Compound; Symmetry; System; Theory; Sommerfeld parameter γ [mJ/(mol K²)]
CaCo2Sn2; I4/mmm; (100) surface, 6.3 Å film; PBEsol+DMFT; 32.310